r2SCAN meta-GGA gives LuBi3O6 [R-3] an ω_max(Γ) without LO-TO splitting of 628 1/cm, an absolute Raman efficiency of the dominant line in the 120–400 cm⁻¹ window of 307.4 10⁻⁹ per cm and steradian, an integrated intensity of the strongest Raman peak between 120 and 400 cm⁻¹ relative to the whole spectrum of 8 % and a combined scattering efficiency of all Raman peaks from 120 to 400 cm⁻¹ (longitudinal optical phonons omitted) of 1519.2 10⁻⁹ per cm and steradian.